First-principles data

1. double perovskite NdO6Sr2Ta: DFT-HSE06 (remark: 4f levels left out) calculated energy gap 5.29 eV